First-principles data

InGaBi2 (Pmm2) by HSE06 hybrid DFT -> density of electronic states g(E) within roughly 0.2 eV on either side of the Fermi level 0.346 states/eV per atom, mean Fermi velocity ⟨v$_F$⟩ 12.83 10⁵ m/s
La$_8$As$_3$PTe$_4$ (R$\bar{3}$m) by r²SCAN+rVV10 -> per-atom electron population of the occupied La(5d) states 2.0, per-atom electron population of the occupied La(4f) states 0.2, normalized first moment of the occupied La 4f projected density of states about E$_F$ -2.26 eV, per-atom electron population of the occupied As(4s) states 1.5, normalized first moment of the occupied As 4s projected density of states about E$_F$ -10.56 eV, per-atom electron population of the occupied As(4p) states 3.8
Ag$_2$Cu$_3$F$_8$ (110) surface (C2/m), 10.2 Å thick film by HSE12s -> magnetic moment per atom 0.23 Bohr magnetons per atom
Cu$_2$Cr$_3$SnS$_8$ (R$\bar{3}$m) by r2SCAN meta-GGA -> principal component of the electric field gradient at the copper site -1.25 ×10²¹ V/m², EFG asymmetry (Cu) 0.00, absolute value of eQV_zz/h at the copper nucleus 6.65 MHz, highest nuclear quadrupole resonance frequency of copper 3.32 MHz, principal component of the electric field gradient at the chromium site -0.53 ×10²¹ V/m², EFG asymmetry (Cr) 0.08